DFT results

| Compound | Space group | Functional | Result |
|---|---|---|---|
| alpha-NaSbS2 | - | HSEsol | unit-cell volume 376.5 Å³; number of atoms in the cell 16 |
| ZnCd2Hg2Te5 | C2 | r2SCAN+rVV10 | unit cell volume (20 atoms) 664.2 Å³ |
| NbSiC2 | P3m1 | PET-MAD-S 1.6 (machine-learned potential) | cell volume V (8 atoms) 98.18 Å³; volume per atom 12.27 Å³ |
| AlHgCuBr6 | C2 | r2SCAN+D4 | unit cell volume (18 atoms) 549.2 Å³ |